Calculations on La2MnO4 (space group Cmce) with r²SCAN+U yield a unit-cell volume of 411.9 Å³, a number of atoms in the cell of 28 and a volume per atom of 14.71 Å³.

With PBEsol, we obtain for CuCrSnSe4 (space group Imma) a unit-cell volume of 600.9 Å³, a number of formula units Z of 4 and a volume per atom of 21.46 Å³.

Calculations on Nb4Fe5Co3 (space group P63/mmc) with PBE yield a unit-cell volume (Z = 2) of 311.8 Å³.

With r²SCAN+U, we obtain for BaSrCrF6 (space group Pmmm) a unit-cell volume (9 atoms) of 186.3 Å³.

Calculations on Nd2NiGe3 (space group Pmm2) with r2SCAN yield a unit-cell volume (6 atoms) of 127.0 Å³ and a volume per atom of 21.17 Å³.

With PBEsol, we obtain for GaAlTe3 (space group C2/m) a unit-cell volume of 564.3 Å³ and a number of atoms in the cell of 20.

Calculations on Gd3Pt3Ga8 (space group Immm) with PBE+U yield a unit-cell volume of 527.0 Å³ and a number of formula units Z of 2.

Calculations on wurtzite BeO (space group P63mc) with revPBE+D3 yield a unit-cell volume of 27.24 Å³, a number of formula units Z of 2 and a volume per atom of 6.810 Å³.

Calculations on D022 VNi3 (space group I4/mmm) with PBEsol yield a unit-cell volume (8 atoms) of 86.09 Å³.

Calculations on HgSbP (space group C2) with r²SCAN+rVV10 yield a unit-cell volume (12 atoms) of 313.4 Å³.

Calculations on Y4Sc3GaN8 (space group P2/m) with PBEsol yield a unit-cell volume of 200.9 Å³, a number of formula units Z of 1 and a volume per atom of 12.56 Å³.

With r2SCAN, we obtain for MgTa36Si17C18 (space group P-6m2) a unit-cell volume of 990.7 Å³, a number of atoms in the cell of 72 and a volume per atom of 13.76 Å³.